First-principles data

Within r2SCAN + SOC, β-AuSe (remark: The undoped crystal's own electrons and holes change the coefficient by 10 μV/K or more up to 10²⁰ per cm³ at 300 K, up to 10²⁰ at 600 K and up to 10²⁰ at 900 K, and the second set's often at heavier doping and lower temperature too. Those values, of which some even have their sign reversed, hang on the overlap, and on giving electrons and holes the same relaxation time. r2SCAN can close a real gap. HSE06 gives these bands a gap of 0.15 eV) is found to have an intrinsic carrier concentration n_i at T = 300 K of 3.7e+19 per cm³, an intrinsic carrier concentration n_i at T = 600 K of 7.3e+19 per cm³ and an intrinsic carrier concentration n_i at T = 900 K of 1.2e+20 per cm³.
Within r2SCAN+rVV10, Rb7H5S [Cmcm] is found to have a splitting of the top two valence bands of 0.00 eV.
Within r2SCAN, SrNiN [Pnma] is found to have an elastic shear modulus of 37.3 GPa, a Young's modulus E of 96.2 GPa, a Poisson's ratio of 0.29, a theoretical density of 5.11 g cm⁻³, a bulk modulus B of 75.4 GPa and a universal anisotropic index of 0.17.
Within r2SCAN+rVV10, Pb4SnTeS4 [R3m] is found to have an energy above hull (E_hull) of 28 meV per atom, a cohesive energy E_c of 3.65 eV/atom, a theoretical density of 7.34 g cm⁻³ and a heat of formation with spin-orbit effects included of -0.486 eV/atom.
ScCuIn [P63/mmc] was studied in LDA, where its density of states within about 0.4 eV of the Fermi energy equals 0.723 states/eV per atom.
Within r2SCAN, Sr2Mg6IrPt [Fm-3m] is found to have a Sr-site V_zz of 0.00 ×10²¹ V/m², a Mg-site V_zz of -4.00 ×10²¹ V/m², an EFG asymmetry parameter η at the Mg site of 0.00, an absolute value of eQV_zz/h at the magnesium nucleus of 19.2 MHz, a highest NQR transition frequency for Mg of 5.77 MHz and an Ir-site V_zz of 0.00 ×10²¹ V/m².
Within HSE06 + SOC, p-type transport in Bi2O2(SO3) [P1] is found to have a Seebeck coefficient S at T = 300 K and doping concentration 1e+18 cm⁻³ of 511 μV K⁻¹, a Seebeck coefficient S at T = 300 K and doping concentration 1e+19 cm⁻³ of 315 μV K⁻¹, a Seebeck coefficient S at T = 300 K and doping concentration 1e+20 cm⁻³ of 137 μV K⁻¹ and a Seebeck coefficient S at T = 300 K and doping concentration 1e+21 cm⁻³ of 44 μV K⁻¹.
K3B6O10Br [R3m] (for T = 300 K) was studied in r2SCAN, where its lattice contribution to the thermal conductivity parallel to a equals 2.4 W/mK, its lattice thermal conductivity along the b axis equals 2.4 W/mK and its κ_L,c equals 2.3 W/mK.
Within r2SCAN, Cs3SO4F [P-43m] is found to have an isotropic Poisson ratio (VRH) of 0.309, a longitudinal acoustic velocity (polycrystalline average) of 3.252 km s⁻¹, a v_t (polycrystal) of 1.710 km s⁻¹ and a θ_D^el of 199.7 K.
Within r2SCAN+rVV10, hexagonal Na3Sb [P63/mmc] is found to have a net spin moment of 0.00 Bohr magnetons per atom.
juangodoyite Na2Cu(CO3)2 (for T = 300 K) was studied in r2SCAN, where its intragranular κ_lat along the a axis (grain size 100 nm) equals 1.0 W/mK, its κ_L ∥ b (within one 100 nm grain) equals 1.7 W/mK and its κ_L along c in a single 100 nm grain equals 1.4 W/mK.
Ta2NiPd6 [P42/mnm] was studied in r2SCAN, where its tantalum 5d occupation number per atom equals 3.7, its centre of gravity of the occupied Ta 5d states with respect to the Fermi energy equals -3.15 eV, its nickel 3d occupation number per atom equals 8.9, its centre of gravity of the occupied Ni 3d states with respect to the Fermi energy equals -1.71 eV, its palladium 4d occupation number per atom equals 9.2 and its centre of gravity of the occupied Pd 4d states with respect to the Fermi energy equals -3.49 eV.
ScFeO3 [R-3c] was studied in LDA (remark: doubtful: it includes the strain energy of another functional's geometry), where its ΔE_f equals -2.65 eV/atom.
The 151Eu Mössbauer parameters of Eu2Zn2P3 [C2/m] was studied in r2SCAN, where its average isomer shift relative to EuF3 equals -9.7 mm/s.
Rb2NaPaSe4 [P2/m] was studied in r2SCAN+rVV10, where its volume per atom equals 30.9 A^3/atom.
Within r2SCAN+rVV10, V(110) deposited on Ca-terminated CaZrO3(010) (remark: this method failed a lab check: a work of adhesion's change between two substrates) is found to have a work of separation of 1.64 J m-2, a work of adhesion (lesser of the work of separation and twice the metal surface energy) of 1.64 J m-2 and a contact angle θ of 116 °.
Within r2SCAN+U, MnRhVO6 [P-31c] is found to have a manganese 3d occupation number per atom of 4.8, an occupied Mn 3d band centre relative to the VBM of -4.67 eV, a rhodium 4d occupation number per atom of 7.1, an occupied Rh 4d band centre relative to the VBM of -3.11 eV, a vanadium 3d occupation number per atom of 2.9 and an occupied V 3d band centre relative to the VBM of -4.40 eV.
Within r2SCAN, Gd3BiSn4O14 [R-3m] is found to have a paramagnetic Curie–Weiss temperature of -9.7 K.
Within r2SCAN-L, SiSn [P-6m2] is found to have a calculated energy gap of 0.33 eV.
Zr2RuPtSb2 [I-42d] was studied in r2SCAN, where its phonon frequency ω of the mode with the highest Raman intensity equals 205 cm^-1, its area % of the strongest Raman peak equals 15, its Raman efficiency (strongest line) equals 1600 ×10⁻⁹ per cm per sr, its Raman scattering efficiency integrated over the whole spectrum equals 10000 ×10⁻⁹ per cm per sr and its Tr(ε_∞)/3 equals 16.05.
La6Ge2AsTe3 [C2/m] was studied in r2SCAN+rVV10, where its K_0 equals 61 GPa.
Zr2CAs [P63/mmc] was studied in r2SCAN, where its average Bader volume of Zr equals 13.0 Å^3, its average Bader volume of C equals 16.0 Å^3 and its average Bader volume of As equals 24.1 Å^3.
K3MoO3(PO4) [C2/m] was studied in r2SCAN, where its stiffness coefficient c11 equals 86.4 GPa, its stiffness coefficient c12 equals 21.5 GPa, its stiffness coefficient c13 equals 22.5 GPa, its stiffness coefficient c22 equals 66.0 GPa, its stiffness coefficient c23 equals 21.3 GPa and its stiffness coefficient c33 equals 69.4 GPa.
Within r2SCAN, YNiRuGe2 [I-4m2] is found to have an yttrium 4d occupation number per atom of 2.1, a centre of gravity of the occupied Y 4d states with respect to the Fermi energy of -2.86 eV, a nickel 3d occupation number per atom of 8.8, a centre of gravity of the occupied Ni 3d states with respect to the Fermi energy of -2.36 eV, a ruthenium 4d occupation number per atom of 7.5 and a centre of gravity of the occupied Ru 4d states with respect to the Fermi energy of -2.70 eV.
Within r2SCAN+U, LiPuVF6 [P-31c] is found to have a fluorine 2p occupation number per atom of 5.6 and an occupied F 2p band centre relative to the VBM of -6.35 eV.
V2P [P-62m] was studied in r2SCAN, where its volume-specific absorption cross-section σ_abs/V of a small sphere in H₂O (400–700 nm) equals 12 μm²/μm³ and its volume-specific absorption cross-section σ_abs/V of a small sphere in H₂O (700–1350 nm) equals 2.9 μm²/μm³.
ErYO2(SeO4) [C2/c] was studied in r2SCAN+rVV10, where its theoretical density equals 6.41 g cm⁻³ and its E_compound − E_competing phases equals 18 meV per atom.
Within r2SCAN + SOC, Bi2Te3-type In2Te3 [R-3m] (remark: The undoped crystal's own electrons and holes change the coefficient by 10 μV/K or more up to 10²¹ per cm³ at 300 K, up to 10²¹ at 600 K and up to 10²¹ at 900 K, and the second set's often at heavier doping and lower temperature too. Those values hang on the overlap, and on giving electrons and holes the same relaxation time. r2SCAN can close a real gap. HSE06 gives these bands no gap) is found to have an intrinsic electrical conductivity in the a direction divided by the relaxation time at 300 K of 89 ×10¹⁸ per Ω m s, an intrinsic electrical conductivity in the a direction divided by the relaxation time at 600 K of 92 ×10¹⁸ per Ω m s, an intrinsic electrical conductivity in the a direction divided by the relaxation time at 900 K of 97 ×10¹⁸ per Ω m s, an intrinsic σ/τ along c at 300 K of 170 ×10¹⁸ per Ω m s, an intrinsic σ/τ along c at 600 K of 170 ×10¹⁸ per Ω m s and an intrinsic σ/τ along c at 900 K of 160 ×10¹⁸ per Ω m s.
Rb2Zn5Sb4 [Cmcm] was studied in r2SCAN+rVV10, where its K_0 equals 40 GPa.
Cu substituting for Pd in Fe12PtPd3 [Im-3m] (1 in 6) was studied in r2SCAN (remark: doubtful: it includes the strain energy of another functional's geometry), where its ΔE_sub equals 0.48 eV.
C8H10CuN8O6 [P-1] was studied in HSE06, where its size of the largest magnetic moment inside any copper atomic sphere equals 0.72 Bohr magnetons.
Within HSE06, MgZn2P2 [P-3m1] is found to have a calculated E_g^dir of 2.20 eV.